Simulation summary

K2TiF6 (space group P-3m1)
functional: HSE06
high-frequency dielectric constant ε<sub>∞</sub>: 2.17
optical refractive index: 1.47
optical birefringence: 0.016
optical reflectivity at photon energies below E<sub>g</sub>: 0.036
high-frequency polarizability α<sub>∞</sub>: 8.66 Å³ per formula unit
measured: refractive index 1.475 (at 589 nm)

trigonal Al<sub>3</sub>Cu<sub>2</sub> (space group P-3m1)
functional: optB86b-vdW
density of electronic states g(E) within roughly 0.4 eV on either side of the Fermi level: 0.270 states/eV per atom

tetragonal GaPt<sub>3</sub>Ti<sub>2</sub> (space group P4/mmm)
functional: r2SCAN
crystallographic density D<sub>x</sub>: 13.40 g/cm^3
mean nearest-neighbour distance: 2.727 angstrom
cell parameter a: 3.349 angstrom
unit cell dimension c: 8.290 angstrom
average distance from the Pt site to its 8 nearest neighbors: 2.742 angstrom

trigonal ordered CdTe<sub>0.2</sub>Se<sub>0.8</sub> (space group P3m1)
functional: r2SCAN+rVV10
lattice thermal conductivity along the a axis at 300 K from the Boltzmann transport equation with r2SCAN: 3.32 W m⁻¹ K⁻¹
lattice thermal conductivity along the b axis at 300 K (BTE, r2SCAN): 3.32 W m⁻¹ K⁻¹
κ<sub>ph</sub> ∥ c (300 K, BTE, r2SCAN): 2.50 W m⁻¹ K⁻¹
phonon mean free path at 50% cumulative lattice thermal conductivity at 300 K (BTE, r2SCAN): 54.4 nm
isotope-pure κ<sub>ph</sub> at T = 300 K, averaged over directions (BTE, r2SCAN): 3.10 W m⁻¹ K⁻¹
relative weight of four-phonon processes in the scattering of heat-conducting phonons at 300 K (r2SCAN Boltzmann transport): 32.3 %